{"formula": "ordered Si0.5Ge0.5", "sg": "P1, triclinic", "case": "neutral vacancy on the Si sublattice (site 3 of 4), in the germanium-rich limit, using a cell of 32 atoms", "xc": "DFT-PBE", "E_form [eV]": 2.05}
{"formula": "NaSiBO4", "sg": "I-4, tetragonal", "case": "neutral vacancy on the Si sublattice, Si-rich chemical potentials", "xc": "DFT-PBEsol", "E_form [eV]": 12.81}
{"formula": "In2GaAs3", "sg": "P3m1, trigonal", "case": "neutral vacancy on the As sublattice (next to 3 Ga and 1 In), 24-atom host supercell, chemical potentials taken from the elemental phases", "xc": "DFT-r2SCAN", "E_form [eV]": 2.94}
{"formula": "tetratantalum hafnium pentacarbide", "sg": "C2/m, monoclinic", "case": "neutral vacancy on the Ta sublattice (site 2 of 2), 30-atom host supercell, chemical potentials taken from the elemental phases", "xc": "MACE-MPA-0 (machine-learned potential)", "E_form [eV]": 4.57}
{"formula": "ordered W0.5Mo0.5O2", "sg": "P-6m2, hexagonal", "case": "neutral antisite Mo on the W sublattice, 24-atom host supercell, chemical potentials taken from the elemental phases", "xc": "DFT (LDA)", "remark": "doubtful: it includes the strain energy of another functional's geometry", "E_form [eV]": -0.03}
{"formula": "Ga2AlPAs2", "sg": "P3m1, trigonal", "case": "neutral antisite Ga on the As sublattice (next to 4 Ga), 24-atom host supercell, chemical potentials taken from the elemental phases", "xc": "DFT (LDA)", "remark": "doubtful: it includes the strain energy of another functional's geometry", "E_form [eV]": 1.66}
{"formula": "chalcopyrite-type ZGP", "case": "neutral antisite Zn on the P sublattice, 32-atom host supercell, chemical potentials taken from the elemental phases", "xc": "PET-MAD-S 1.6 (machine-learned potential)", "E_form [eV]": 2.06}
{"formula": "ordered Ga0.5Al0.5N", "sg": "P3m1, trigonal", "case": "neutral vacancy on the Ga sublattice, 36-atom host supercell, chemical potentials taken from the elemental phases", "xc": "r2SCAN+rVV10", "remark": "doubtful: it includes the strain energy of another functional's geometry", "E_form [eV]": 7.50}
{"formula": "Fe3Co2Ni", "sg": "P4/mmm", "case": "neutral Co-on-Ni antisite, 24-atom cell, from the pure elements", "xc": "MACE-MPA-0 (machine-learned potential)", "E_form [eV]": -0.29}
{"formula": "GaAl2As2P", "sg": "P3m1, trigonal", "case": "neutral antisite P on the Ga sublattice, 24-atom host supercell, chemical potentials taken from the elemental phases", "xc": "r2SCAN+D4", "E_form [eV]": 2.77}
{"formula": "ordered SnSSe0.5Te0.5", "sg": "P3m1, trigonal", "case": "neutral antisite Se on the S sublattice (site 1 of 4), 36-atom host supercell, chemical potentials taken from the elemental phases", "xc": "DFT (LDA)", "remark": "doubtful: it includes the strain energy of another functional's geometry", "E_form [eV]": 0.18}
{"formula": "ordered AlAs0.5P0.5", "sg": "P-4m2, tetragonal", "case": "neutral vacancy on the As sublattice, 32-atom host supercell, chemical potentials taken from the elemental phases", "xc": "DFT-PBE", "E_form [eV]": 3.78}
{"formula": "lithium chromium titanium oxide", "sg": "Imma, orthorhombic", "case": "neutral antisite Li on the Cr sublattice, 28-atom host supercell, chemical potentials taken from the elemental phases", "xc": "DFT-PBEsol", "E_form [eV]": 0.76}
{"formula": "ordered Cd0.2Hg0.4Zn0.4Te", "sg": "Imm2, orthorhombic", "case": "neutral Hg interstitial, 30-atom host supercell, chemical potentials taken from the elemental phases", "xc": "DFT (LDA)", "remark": "doubtful: it includes the strain energy of another functional's geometry", "E_form [eV]": 1.36}
{"formula": "ScInAl2O6", "sg": "R3", "case": "neutral In-on-Al antisite (site 2 of 2), 40-atom cell, from the pure elements", "xc": "MACE-MPA-0 (machine-learned potential)", "E_form [eV]": 4.52}
{"formula": "TiMo3N4", "sg": "P-6m2, hexagonal", "case": "neutral vacancy on the Ti sublattice, 32-atom host supercell, chemical potentials taken from the elemental phases", "xc": "SCAN", "remark": "doubtful: it includes the strain energy of another functional's geometry", "E_form [eV]": 3.20}